Calculated properties

In2Ge3O2 [P-421m] / r2SCAN meta-GGA / formation energy -0.9 eV atom⁻¹
potassium trihydrogen selenite [#60], cell and ions relaxed in r2SCAN+rVV10 / r2SCAN0 / calculated direct band gap 7.13 eV; vs measured: optical gap = 4.88 eV (single crystal, 293 K, optical absorption edge)
Al4BaS8Sr [#21] / SG4 / formation energy -1.4 eV atom⁻¹
wurtzite AlN [P63mc], Cr on Al's site / HSE06 hybrid DFT / (−/2−) CTL above the VBM 5.11 eV / (−/2−) CTL below the CBM 0.49 eV
Co8GaZr3 [#160] / r2SCAN meta-GGA / formation energy -0.2 eV atom⁻¹
melt-quenched amorphous Se-Ge-Si-As (20 at.% Ge, 12 at.% Si and 5 at.% As, balance Se) / r2SCAN+rVV10 (remark: a learned potential made the glass; its conductivities tend to be high) / amorphous limit of thermal conductivity (Cahill–Pohl) at 300 K 0.28 W/m-K / κ_min (Cahill-Pohl, high-T limit) 0.28 W/m-K / longitudinal elastic wave speed 2.32 km/s / transverse speed of sound 1.27 km/s
CoCu2Zr [#139], neutral B in an interstitial position, 36-atom supercell, elemental reference states / DFT (PBEsol) / formation energy E_f 0.6 eV
Ag2Cl8Cu3 [#12] / r2SCAN+U / θCW 4.0 K
AlGeO5Y [#55] / r2SCAN meta-GGA / r.m.s. amplitude of vibration of yttrium parallel to the a axis at 298 K 0.059 Å / √⟨u_b²⟩ of Y at 298 K 0.055 Å / 298 K rms displacement ⟨u_c²⟩^(1/2) of yttrium atoms 0.060 Å / r.m.s. amplitude of vibration of aluminum parallel to the a axis at 298 K 0.061 Å / √⟨u_b²⟩ of Al at 298 K 0.058 Å / 298 K rms displacement ⟨u_c²⟩^(1/2) of aluminum atoms 0.053 Å
GaNi9Zn2 [#123] / r2SCAN meta-GGA / plasma frequency 4.56 eV / RMS Fermi velocity 3.63 ×10⁵ m/s / λ × ρ0 10.6 ×10⁻¹⁶ Ω m² / lowest free-carrier plasma energy 4.26 eV / plasma frequency along the direction where it is highest 4.70 eV / resistivity × MFP along the best axis 9.82 ×10⁻¹⁶ Ω m²
Ca3GaN [#221] / r2SCAN meta-GGA / density of states at the Fermi level 0.61 per eV per atom
Al3La3RhSi2 [#189] / r2SCAN meta-GGA / 400–700 nm absorption cross section per volume of a sphere in water in the small-particle limit 11 μm²/μm³ / 700–1350 nm absorption cross section per volume of a sphere in water in the small-particle limit 3.6 μm²/μm³